Fe$_2$ZnSi (space group No. 123), +3% uniaxial strain along [001]
functional: PBEsol+DMFT
maximum PM-phase persistent d-shell moment: 0.556 μB
largest instantaneous d-electron local moment: 1.718 μB
quasiparticle mass renormalization: 1.696

NaCrTe$_2$ (space group No. 166), on the lattice of AgCrTe2
functional: PBEsol+DMFT
maximum PM-phase persistent d-shell moment: 3.329 μB
largest instantaneous d-electron local moment: 3.534 μB